{"compound": "wurtz-stannite GaCd₂AgSe₄", "method": "PBEsol", "unit-cell volume [Å³]": 419.0, "number of atoms in the cell": 16}
{"compound": "Ba2CdS3", "space_group": "Pnma", "method": "PBEsol", "conventional cell volume [Å³]": 654.3, "number of atoms in the cell": 24}